## hexagonal Ti₆BAs₂ in P6̄2m, #189
r2SCAN meta-GGA results
energy above hull: 0.0 meV/atom
cohesive energy: 5.33 eV/atom
states at Fermi level: 0.35 per eV per atom
unenhanced Sommerfeld coefficient: 7.47 mJ/(mol K²)
density: 5.59 g/cm³

## monoclinic Ca₂PdGa₂ in C2/m, #12
r2SCAN meta-GGA results
energy above hull: 37 meV/atom
cohesive energy: 3.45 eV/atom
states at Fermi level: 0.56 per eV per atom
unenhanced Sommerfeld coefficient: 6.55 mJ/(mol K²)
density: 4.78 g/cm³

## cubic NbMnIrAl in F4̄3m, #216
PBEsol+DMFT results
electronic heat capacity coefficient γ: 0.776 mJ/(mol K²)

## monoclinic YSc₂Te₄ in C2/m, #12
r2SCAN+rVV10 results
energy above hull: 27 meV/atom
cohesive energy: 4.76 eV/atom
states at Fermi level: 0.51 per eV per atom
unenhanced Sommerfeld coefficient: 8.40 mJ/(mol K²)
density: 5.38 g/cm³
formation energy with spin-orbit coupling: -1.496 eV/atom

## rhombohedral Cu₉S₅
r2SCAN meta-GGA results
energy above hull: 70 meV/atom
cohesive energy: 3.73 eV/atom
states at Fermi level: 0.33 per eV per atom
unenhanced Sommerfeld coefficient: 10.9 mJ/(mol K²)
density: 5.90 g/cm³
measured: Cu9S5 (digenite, Fm-3m): density 5.6 g/cm³

## cubic Rb₄Cu₃HgF₁₂ in Im3̄m, #229
r2SCAN meta-GGA results
energy above hull: 29 meV/atom
cohesive energy: 3.58 eV/atom
states at Fermi level: 0.17 per eV per atom
unenhanced Sommerfeld coefficient: 8.0 mJ/(mol K²)
density: 5.43 g/cm³
formation energy with spin-orbit coupling: -2.297 eV/atom

## rhombohedral La₂Co₃Ni in R3̄m, #166
PBEsol+DMFT results
electronic heat capacity coefficient γ: 30.684 mJ/(mol K²)

## FeCoB2 in P21/m, P21/m order with 60% unlike pairs
PBEsol+DMFT results
electronic heat capacity coefficient γ: 19.268 mJ/(mol K²)

## RbBe2PH2 in Cmcm
r2SCAN meta-GGA results
vibrational entropy (50 K): 15.0 J/(mol K)
vibrational entropy (100 K): 37.8 J/(mol K)
vibrational entropy (200 K): 74.4 J/(mol K)
vibrational entropy (298 K): 105.6 J/(mol K)
vibrational entropy (600 K): 178.8 J/(mol K)
vibrational entropy (1000 K): 244.8 J/(mol K)

## Sc2IrGe3 in Cm
r2SCAN meta-GGA results
energy above hull: 105 meV/atom
cohesive energy: 5.18 eV/atom
states at Fermi level: 0.49 per eV per atom
unenhanced Sommerfeld coefficient: 6.96 mJ/(mol K²)
density: 7.82 g/cm³
formation energy with spin-orbit coupling: -0.707 eV/atom

## monoclinic Cs₃PaU₂Te₆ in C2/m, #12
r2SCAN+rVV10 results
cohesive energy: 4.24 eV/atom
states at Fermi level: 0.29 per eV per atom
unenhanced Sommerfeld coefficient: 8.3 mJ/(mol K²)
density: 6.47 g/cm³
formation energy with spin-orbit coupling: -1.198 eV/atom

## monoclinic AuAlS₂ in C2, #5
DFT (PBEsol) results
lowest optical phonon at the zone centre (negative if imaginary): 49.16 cm⁻¹
mean linear thermal expansion coefficient at 300 K: 9.822 10⁻⁶/K
mean Grüneisen parameter at 300 K: 0.526
heat capacity at constant pressure at 300 K: 88.16 J/(mol K)
entropy at 298.15 K: 125.76 J/(mol K)

## tetragonal Sc₂Y in I4/mmm, #139
PET-OMAD-S (machine-learned potential) results
lowest optical phonon at the zone centre (negative if imaginary): 121.0 cm⁻¹
mean linear thermal expansion coefficient at 300 K: 11.37 10⁻⁶/K
mean Grüneisen parameter at 300 K: 0.982
heat capacity at constant pressure at 300 K: 73.02 J/(mol K)
entropy at 298.15 K: 115.05 J/(mol K)

## monoclinic Sc₆PSe₃S₂ in C2/m, #12
r2SCAN meta-GGA results
energy above hull: 20 meV/atom
cohesive energy: 5.37 eV/atom
states at Fermi level: 0.44 per eV per atom
unenhanced Sommerfeld coefficient: 12.5 mJ/(mol K²)
density: 4.32 g/cm³

## orthorhombic BaAg₆O₄ in Pnna, #52
r2SCAN meta-GGA results
isochoric heat capacity (50 K): 117 J/(mol K)
isochoric heat capacity (100 K): 168 J/(mol K)
isochoric heat capacity (200 K): 221 J/(mol K)
isochoric heat capacity (298 K): 245 J/(mol K)
isochoric heat capacity (600 K): 266 J/(mol K)
isochoric heat capacity (1000 K): 272 J/(mol K)

## tetragonal Ag₂CdSiTe₄ in I4̄, #82
r2SCAN, harmonic results
ratio of the lowest phonon gap's upper edge to its lower (1 if there is no gap) by r2SCAN: 2.04
zero-point energy by r2SCAN: 22.7 meV per atom
vibrational entropy at 298 K by r2SCAN: 363.2 J/(mol K)

## alpha-Sr₂VO₄
PBEsol+DMFT results
electronic heat capacity coefficient γ: 33.705 mJ/(mol K²)

## orthorhombic Pd₂AuAs in Cmcm, #63
r2SCAN meta-GGA results
energy above hull: 59 meV/atom
cohesive energy: 3.84 eV/atom
states at Fermi level: 0.27 per eV per atom
unenhanced Sommerfeld coefficient: 2.60 mJ/(mol K²)
density: 12.4 g/cm³
formation energy with spin-orbit coupling: -0.215 eV/atom

## Co₃Sn₂ with 2 of 8 Sn atoms replaced by Zn
r2SCAN meta-GGA results
volume change on forming from the elements: -8.26 %
heat of formation: 0.0552 eV/atom
energy above competing phases: 0.070 eV/atom

## cubic Fe₆NiGaN₂ in Fm3̄m, #225
r2SCAN meta-GGA results
energy above hull: 147 meV/atom
cohesive energy: 4.55 eV/atom
states at Fermi level: 0.92 per eV per atom
unenhanced Sommerfeld coefficient: 21.6 mJ/(mol K²)
density: 7.55 g/cm³

## La4Sb3 in I-43d
r2SCAN+rVV10 results
vibrational entropy (50 K): 56.7 J/(mol K)
vibrational entropy (100 K): 143.5 J/(mol K)
vibrational entropy (200 K): 253.4 J/(mol K)
vibrational entropy (298 K): 321.3 J/(mol K)
vibrational entropy (600 K): 441.7 J/(mol K)
vibrational entropy (1000 K): 530.6 J/(mol K)

## rhombohedral NbS₂ in R3̄m, #166
PBEsol+DMFT results
electronic heat capacity coefficient γ: 5.103 mJ/(mol K²)
measured: NbS2 (2H, P63/mmc): Sommerfeld coefficient 18 mJ/(mol K²) (approximate value)

## orthorhombic BaAgIn₂ in Cmcm, #63
r2SCAN meta-GGA results
energy above hull: 46 meV/atom
cohesive energy: 2.87 eV/atom
states at Fermi level: 0.47 per eV per atom
unenhanced Sommerfeld coefficient: 4.40 mJ/(mol K²)
density: 6.71 g/cm³

## orthorhombic Er₂S₃ in Pnma, #62
r2SCAN meta-GGA results
vibrational entropy (50 K): 16.0 J/(mol K)
vibrational entropy (100 K): 50.5 J/(mol K)
vibrational entropy (200 K): 112.5 J/(mol K)
vibrational entropy (298 K): 156.5 J/(mol K)
vibrational entropy (600 K): 240.0 J/(mol K)
vibrational entropy (1000 K): 303.0 J/(mol K)